Within DFT-PBEsol, Pd2AlS3 [Cm] is found to have a volume of the unit cell (Z = 4) of 443.6 Å³. chalcopyrite silver gallium sulfide was studied in PET-OMAD-S+D3(BJ) (machine-learned potential), where its unit cell volume equals 325.0 Å³ and its number of atoms in the cell equals 16. Ni3PdIn4 [Im-3m] was studied in DFT-PBEsol, where its unit cell volume (Z = 2) equals 249.0 Å³ and its volume per atom equals 15.56 Å³. Ni2Al6O11 [P-3] was studied in r2SCAN+U, where its cell volume (Z = 3) equals 495.3 Å³. D022 titanium trialuminide was studied in AM05, where its unit cell volume (8 atoms) equals 124.4 Å³ and its volume per atom equals 15.55 Å³. Al2PBr [R3m] was studied in PBEsol+D3, where its cell volume (hexagonal axes, 12 atoms) equals 300.3 Å³ and its volume per atom equals 25.03 Å³. Ba5Sb2OTe [P4/mmm] was studied in hybrid DFT (HSE06), where its unit cell volume (Z = 1) equals 346.9 Å³. ScInS2 [P6_3/mmc] was studied in r2SCAN+rVV10, where its cell volume equals 177.7 Å³ and its number of atoms in the cell equals 8. Within PET-MAD-S 1.6+D3(BJ) (machine-learned potential), In2Ga3AlAs6 [C2] is found to have a unit cell volume (Z = 2) of 580.6 Å³. CoNi2Al3 [P-3m1] was studied in hybrid DFT (HSE06), where its volume of the conventional unit cell equals 69.33 Å³, its number of atoms in the cell equals 6 and its volume per atom equals 11.55 Å³. Mg4Te3Se [P-43m] was studied in DFT-PBEsol, where its cell volume V equals 251.5 Å³, its number of formula units Z equals 1 and its volume per atom equals 31.44 Å³. Sr8In [I4/mmm] was studied in DFT (r2SCAN), where its volume of the conventional unit cell (18 atoms) equals 875.3 Å³. LiBaSH [P4/nmm] was studied in DFT (r2SCAN), where its conventional cell volume equals 170.6 Å³ and its number of atoms in the cell equals 8. PdCrTeO6 [P4_2nm] was studied in DFT (r2SCAN), where its cell volume equals 196.7 Å³ and its number of formula units Z equals 2. Within DFT (r2SCAN), Sc7TiV7O28(CO4) [Fmm2] is found to have a unit cell volume of 2168 Å³, a number of formula units Z of 4 and a volume per atom of 11.29 Å³. Within DFT (r2SCAN), CoBe3 [I4/mmm] is found to have a unit cell volume of 133.0 Å³, a number of atoms in the cell of 16 and a volume per atom of 8.310 Å³.